| Crystal | Symmetry | Functional | Result |
|---|---|---|---|
| RbTaAs₂ | #122 | r2SCAN | unit cell volume (Z = 4) 570.3 Å³ |
| Cd₂HgS₃ | #119 | r2SCAN | unit cell volume 308.3 Å³; number of atoms in the cell 12 |
| PdO2 | I41/amd | MACE-MPA-0 (machine-learned potential) | conventional cell volume 155.8 Å³; number of formula units Z 4 |
| Sr2HfRuO6 | C2/m | PBE | cell volume 262.8 Å³; number of formula units Z 2; volume per atom 13.14 Å³ |
| CuMn2SnO6 | R3 | r2SCAN | volume of the unit cell (hexagonal axes, 30 atoms) 317.2 Å³; volume per atom 10.57 Å³ |
| SrGaAsTe | #36 | r2SCAN | cell volume V (Z = 4) 483.8 Å³ |
| CoAl₅ | #123 | PBEsol | unit-cell volume 87.48 Å³; number of atoms in the cell 6 |
| HfZrN₂ | #166 | PW91 | cell volume V (hexagonal axes) 144.0 Å³; number of formula units Z 3 |
| Ag2MgHgF6 | R-3 | SCAN+rVV10 | unit cell volume (hexagonal axes) 397.0 Å³; number of formula units Z 3 |
| Nb₂Rh | #140 | PBEsol | unit cell volume (12 atoms) 200.7 Å³ |
| Be2IBr3 | Cm | r2SCAN+D3(BJ) | unit cell volume 347.6 Å³; number of atoms in the cell 12 |
| Fe₃Pt | #139 | r2SCAN | unit cell volume 208.3 Å³; number of atoms in the cell 16 |
| Ag₂Zn₃Al | #166 | r2SCAN+D3(BJ) | unit-cell volume (hexagonal axes) 271.5 Å³; number of formula units Z 3 |
| HgZn3Se2Te2 | R3m | PET-OMat-S (machine-learned potential) | unit cell volume (hexagonal axes) 679.6 Å³; number of formula units Z 3; volume per atom 28.32 Å³ |
| TiPd₅Hg₂ | #139 | r2SCAN | unit cell volume 259.2 Å³; number of atoms in the cell 16 |
| Ni2Ag5 | C2/m | PBEsol | volume of the conventional unit cell 207.7 Å³; number of atoms in the cell 14; volume per atom 14.84 Å³ |
| SrRh2 | Fd-3m | PBE | conventional cell volume (24 atoms) 466.3 Å³ |
| ErInO3 | R3c | r2SCAN | unit-cell volume (hexagonal axes) 400.5 Å³; number of formula units Z 6 |
| LiLuSe₂ | #166 | PBE | unit cell volume (hexagonal axes, 12 atoms) 268.8 Å³ |
| HfPb2 | P21/m | PET-OMAD-S (machine-learned potential) | unit cell volume (6 atoms) 147.0 Å³; volume per atom 24.50 Å³ |
| AlIn₃Br₁₂ | #5 | PET-MAD-S 1.6+D3(BJ) (machine-learned potential) | unit-cell volume (32 atoms) 964.3 Å³ |
| SrRh2B2 | Fddd | r2SCAN | volume of the unit cell 603.2 Å³; number of formula units Z 8 |
| Cd2SnS2Se | P3m1 | PBE | cell volume 171.0 Å³; number of formula units Z 1 |
| VFeSb | #216 | LDA | unit-cell volume 182.6 Å³; number of formula units Z 4; volume per atom 15.22 Å³ |
| LaNb₂Fe₉ | #166 | r2SCAN | unit cell volume (hexagonal axes) 520.2 Å³; number of formula units Z 3 |
| YPd₅Se | #123 | PET-OMAD-S (machine-learned potential) | unit cell volume 117.5 Å³; number of atoms in the cell 7; volume per atom 16.79 Å³ |
| RuSbTe₄ | #194 | r2SCAN+rVV10 | unit-cell volume 333.4 Å³; number of formula units Z 2 |
| Pb₃Bi | #221 | r2SCAN+rVV10 | unit cell volume (4 atoms) 123.4 Å³ |
| MnScAlS4 | Imma | r2SCAN | unit-cell volume (28 atoms) 558.0 Å³ |
| B2 HfRu | - | r2SCAN | volume of the unit cell 33.72 Å³; number of atoms in the cell 2 |
| TaNbCN | #25 | r2SCAN | unit cell volume 44.57 Å³; number of formula units Z 1 |
| zirconium digermanide | #65 | r2SCAN | unit cell volume (Z = 4) 220.8 Å³; volume per atom 18.40 Å³ |